First-principles data

According to r2SCAN meta-GGA, Ba2InGaO5 (Cm) (-0.5% biaxial strain in the (001) plane) has a distance from Ga to its farthest first-shell neighbor of 2.122 Å and an out-of-plane strain normal to (001) of 0.613 %.